| Formula | Symmetry | Case | Theory | Remark | Energy relative to the rocksalt structure [meV/atom] |
|---|---|---|---|---|---|
| SrO (strontia) | P63/mmc | wurtzite-type initial configuration | HSE06 | doubtful: it includes the strain energy of another functional's geometry | 63.70 |